Computed values

According to DFT-PBEsol, Sn4RhIr (P4/mmm) (remark: doubtful) has a direction-averaged ρλ of 13.42 10⁻¹⁶ Ω m² and a (ρλ)_c of 14.84 10⁻¹⁶ Ω m².